Calculated properties

When Zn₄TeSe₃ (R3m) is calculated with r2SCAN+rVV10, the vibrational entropy at 50 K is 41.6 J/(mol K), the vibrational entropy at 100 K is 112.0 J/(mol K), the vibrational entropy at 200 K is 224.0 J/(mol K), the vibrational entropy at 298 K is 297.6 J/(mol K), the vibrational entropy at 600 K is 433.6 J/(mol K) and the vibrational entropy at 1000 K is 534.4 J/(mol K). When WOs₃ (P6₃/mmc) is calculated with r2SCAN, quasi-harmonic to first order, at constant pressure, with the electrons' part, if any, the heat capacity at constant pressure at 300 K (r2SCAN) is 98.0 J/(mol K).